DFT results

r²SCAN run on tetragonal Ti₂CrPt (space group P4/mmm, No. 123) finished: reflectance (450 nm) = 54 %, reflectance (550 nm) = 53 %, reflectance (633 nm) = 55 %, reflectance (650 nm) = 56 %
r²SCAN run on trigonal Al₂WO₆ (space group P-31m, No. 162), at 300 K finished: cubic forces at classical thermal displacements percent of harmonic = 11, four phonon percent of heat carrying phonons scattering = 2, tunnelling percent of conductivity = 2
r²SCAN run on orthorhombic Sr₂Pt₅Au₅ (space group Pmmm, No. 47) finished: elastic constant (C44) = 52.6 GPa, elastic constant (C55) = 38.5 GPa, elastic constant (C66) = 52.2 GPa
PBEsol run on tetragonal FeNb₂O₃ (space group P4/mmm, No. 123) finished: density = 6.96 g/cm³, energy above competing phases = 279 meV/atom, states at Fermi level = 0.36 per eV per atom
r2SCAN + SOC run on orthorhombic SrY₂GeN₄ (space group Cmcm, No. 63) finished: undoped Seebeck coefficient (900 K) = -502 μV/K
GFN1-xTB (tight binding) run on trigonal GeSi₅ (space group P-3m1, No. 164), +1% uniaxial strain along [0001] finished: hole mass (harmonic mean over directions) = 0.241 m_e, energy relative to the unstrained cell = 0.945 meV/atom, uniaxial stress, positive in tension = 1.357 GPa
r2SCAN+U run on triclinic Rb₂CoNp₃O₁₂ (space group P1, No. 1) finished: mean Bader charge (Rb) = 0.92 e, mean Bader charge (Co) = 1.80 e, mean Bader charge (Np) = 2.90 e, mean Bader charge (O) = -1.03 e
HSE06 run on cubic WFe₃ (space group Fm-3m, No. 225) finished: computed band gap = 0.00 eV
r2SCAN+rVV10 with HSE06 band edges run on C2/c Ta₂O₅(110) contacted by P6₃/mmc Be(10-10) (remark: this method failed a lab check: a barrier's change between two metals on one substrate) finished: electron barrier = 0.723 eV, hole barrier = 3.96 eV
r²SCAN run on C substituting for Si at the WSi₂(110)/Si(111) interface, 0.49×10¹⁴ per cm² (remark: an idealized interface; this method failed its lab check) finished: shift of the electron barrier (doped less clean) = 0.16 eV
HSE06+D3(BJ) run on orthorhombic C₃H₅As₃O₈ (space group Cmc2₁, No. 36) finished: computed band gap = 3.85 eV
r²SCAN run on AlN, Li-B pair (Li_Al–B_Al) finished: binding energy (positive if they attract) (B_Al(0) + Li_Al(0) → B_Al–Li_Al(0)) = 0.52 eV, binding energy (positive if they attract) (B_Al(0) + Li_Al(-1) → B_Al–Li_Al(-1)) = 0.40 eV, binding energy (positive if they attract) (B_Al(0) + Li_Al(-2) → B_Al–Li_Al(-2)) = 0.19 eV
SevenNet-0 (machine-learned potential) run on trigonal SiSn (space group P3m1, No. 156), +2.4% biaxial strain in the (10-10) plane finished: volume = 27.6 Å³/atom
r2SCAN+rVV10 run on monoclinic Rb₂PbTh₂Te₆ (space group C2/m, No. 12), at 300 K finished: lattice thermal conductivity = 0.91 W/(m K), isotopically pure lattice thermal conductivity = 0.92 W/(m K), lattice thermal conductivity in 100 nm grains = 0.70 W/(m K), lattice thermal diffusivity = 0.95 mm²/s, isochoric heat capacity = 0.96 MJ/(m³ K), heat capacity weighted anharmonic linewidth percent of frequency = 2.6
HSE06 + SOC run on monoclinic ScNbS₄ (space group C2/m, No. 12) finished: undoped conductivity over relaxation time (best conducting, 300 K) = 0.0073 ×10¹⁸ per Ω m s, undoped conductivity over relaxation time (best conducting, 600 K) = 0.55 ×10¹⁸ per Ω m s, undoped conductivity over relaxation time (best conducting, 900 K) = 3.1 ×10¹⁸ per Ω m s, undoped conductivity over relaxation time (second, 300 K) = 0.0052 ×10¹⁸ per Ω m s, undoped conductivity over relaxation time (second, 600 K) = 0.32 ×10¹⁸ per Ω m s, undoped conductivity over relaxation time (second, 900 K) = 1.5 ×10¹⁸ per Ω m s
r2SCAN + SOC run on orthorhombic Sr₂BiVO₆ (space group Cmc2₁, No. 36), mobile holes (h⁺) finished: Seebeck coefficient at 600 K (doping 1e+18 per cm³) = 752 μV/K, Seebeck coefficient at 600 K (doping 1e+19 per cm³) = 553 μV/K, Seebeck coefficient at 600 K (doping 1e+20 per cm³) = 354 μV/K, Seebeck coefficient at 600 K (doping 1e+21 per cm³) = 151 μV/K